Calculated properties

- PMCA copper zinc tin sulphide: DFT (LDA) frequency of the lowest Γ-point optical mode (negative values denote imaginary frequencies) 67.93 cm^-1
- Bi3AlSe6 (R3m, no. 160): HSE06+D3(BJ) frequency of the lowest Γ-point optical mode (negative values denote imaginary frequencies) 21.41 cm^-1
- trizirconium tetranitride (R-3m, no. 166): DFT (r2SCAN) frequency of the lowest Γ-point optical mode (negative values denote imaginary frequencies) 79.86 cm^-1, mean phonon thermal conductivity κph at a temperature of 300 K 6.651 W/mK, lattice thermal conductivity κ⊥ (normal to c) at room temperature 7.257 W/mK, c-axis lattice thermal conductivity at room temperature 5.439 W/mK, isotopically pure lattice thermal conductivity κ_pure at room temperature, averaged over x, y and z 6.705 W/mK
- Mg4Al (Immm, no. 71): DFT-PBEsol frequency of the lowest Γ-point optical mode (negative values denote imaginary frequencies) 95.40 cm^-1
- HgSnF6 (R-3, no. 148): DFT-PBEsol frequency of the lowest Γ-point optical mode (negative values denote imaginary frequencies) 88.37 cm^-1, ε∞ (isotropic average) 2.635, direction-averaged n(0) 1.623
- ZnPSeS2 (C2/m, no. 12): PET-OMAD-S+D3(BJ) (machine-learned potential) frequency of the lowest Γ-point optical mode (negative values denote imaginary frequencies) 43.79 cm^-1
- In6NP4As (P3m1, no. 156): PET-OMat-S (machine-learned potential) frequency of the lowest Γ-point optical mode (negative values denote imaginary frequencies) 30.49 cm^-1
- In2Se (P-3m1), -1% biaxial strain in the (11-20) plane: DFT (r2SCAN) frequency of the lowest Γ-point optical mode (negative values denote imaginary frequencies) 77.65 cm^-1